Calculated properties

Calculations on BaMgLaTaO6 (space group F-43m) with DFT (PBEsol) yield a volume of the conventional unit cell (Z = 4) of 513.2 Å³. Calculations on Cs8AuTl6In5 (space group R-3c) with r2SCAN+rVV10 yield a volume of the conventional unit cell (hexagonal axes) of 5351 Å³ and a number of atoms in the cell of 120. Calculations on Mo3CrCN3 (space group Pm) with PET-MAD-S 1.6 (machine-learned potential) yield a volume of the conventional unit cell (8 atoms) of 77.30 Å³. Calculations on WNbS2Se2 (space group P3m1) with HSE06+D3(BJ) yield a volume of the conventional unit cell of 110.8 Å³, a number of atoms in the cell of 6 and a volume per atom of 18.47 Å³. With r2SCAN meta-GGA, we obtain for ordered In0.75Al0.25As0.5Sb0.5 (space group Pmm2) a volume of the conventional unit cell (8 atoms) of 241.7 Å³. With r2SCAN meta-GGA, we obtain for CuCr4VS8 (space group R3m) a volume of the conventional unit cell (hexagonal axes, Z = 3) of 740.5 Å³. Calculations on ZnCr2O7 (space group P21) with r2SCAN meta-GGA yield a volume of the conventional unit cell of 325.2 Å³ and a number of atoms in the cell of 20. Calculations on U2TlSe6 (space group Immm) with CHGNet 0.3.0 (machine-learned potential) yield a volume of the conventional unit cell of 495.8 Å³ and a number of formula units Z of 2. Calculations on Ga4In2PSb5 (space group P3m1) with DFT-LDA yield a volume of the conventional unit cell (12 atoms) of 340.3 Å³ and a volume per atom of 28.36 Å³. Calculations on MnCo5Ni4 (space group Pmmm) with SevenNet-0 (machine-learned potential) yield a volume of the conventional unit cell (Z = 1) of 107.4 Å³. With DFT (PBEsol), we obtain for Ag2InBSe4 (space group I-4) a volume of the conventional unit cell (16 atoms) of 365.2 Å³. With DFT (PBEsol), we obtain for CuScAl4O8 (space group R3m) a volume of the conventional unit cell (hexagonal axes, 42 atoms) of 409.6 Å³. Calculations on TiNb3V8 (space group P3m1) with r2SCAN meta-GGA yield a volume of the conventional unit cell (12 atoms) of 179.4 Å³. With r2SCAN+D3(BJ)-ATM, we obtain for Rb2PdSSe (space group Imm2) a volume of the conventional unit cell (Z = 2) of 274.9 Å³ and a volume per atom of 27.49 Å³. With HSEsol, we obtain for Cs16Ag8BiSc7Br48 (space group Fm-3m) a volume of the conventional unit cell (320 atoms) of 10450 Å³ and a volume per atom of 32.66 Å³. With DFT (PBEsol), we obtain for ordered ZnS0.25Se0.75 (space group Pmn21) a volume of the conventional unit cell of 345.3 Å³ and a number of atoms in the cell of 16. With DFT (PBE), we obtain for V2SeS (space group P-6m2) a volume of the conventional unit cell of 58.29 Å³ and a number of formula units Z of 1. Calculations on AgInTe2 (space group R3m) with PET-MAD-S 1.6 (machine-learned potential) yield a volume of the conventional unit cell (hexagonal axes) of 409.4 Å³, a number of atoms in the cell of 12 and a volume per atom of 34.12 Å³. Calculations on ordered BeZn0.75Cd0.25Se2 (space group P1) with r2SCAN meta-GGA yield a volume of the conventional unit cell of 326.3 Å³ and a number of atoms in the cell of 16. With r2SCAN+rVV10, we obtain for CsI4 (space group P21/c) a volume of the conventional unit cell of 912.4 Å³ and a number of formula units Z of 4. With BEEF-vdW, we obtain for Heusler Pd2ZrAl a volume of the conventional unit cell of 273.1 Å³ and a number of formula units Z of 4. With r2SCAN meta-GGA, we obtain for Ag2MgF4 (space group Cmmm) a volume of the conventional unit cell of 221.3 Å³, a number of formula units Z of 2 and a volume per atom of 15.81 Å³. Calculations on Hf3ZrTi2N6 (space group C2/m) with PET-OMAD-S (machine-learned potential) yield a volume of the conventional unit cell (Z = 2) of 259.4 Å³ and a volume per atom of 10.81 Å³. With r2SCAN+rVV10, we obtain for rubidium tetrachloroaurate (space group C2/c) a volume of the conventional unit cell (Z = 4) of 675.4 Å³. With r2SCAN+rVV10, we obtain for face-centered cubic platinum a volume of the conventional unit cell of 60.45 Å³ and a number of atoms in the cell of 4. With PET-OMat-S+D3(BJ) (machine-learned potential), we obtain for InBAlN3 (space group P21) a volume of the conventional unit cell (Z = 2) of 119.1 Å³ and a volume per atom of 9.922 Å³. With DFT (PBEsol), we obtain for Sc4YN5 (space group I4/m) a volume of the conventional unit cell (Z = 2) of 236.8 Å³. Calculations on MnZr3Se8 (space group R-3m) with r2SCAN+rVV10 yield a volume of the conventional unit cell (hexagonal axes, 36 atoms) of 906.8 Å³. With HSE06+D3, we obtain for C8H4As2 (space group P21/c) a volume of the conventional unit cell (Z = 2) of 441.9 Å³ and a volume per atom of 15.78 Å³. With r2SCAN meta-GGA, we obtain for TiTaRe2 (space group Fm-3m) a volume of the conventional unit cell of 249.6 Å³ and a number of formula units Z of 4. Calculations on rock-salt gallium nitride (space group Fm-3m) with r2SCAN meta-GGA yield a volume of the conventional unit cell (Z = 4) of 74.96 Å³. Calculations on Ba2Zn2TiN4 (space group P42/mcm) with r2SCAN+rVV10 yield a volume of the conventional unit cell (18 atoms) of 283.3 Å³ and a volume per atom of 15.74 Å³.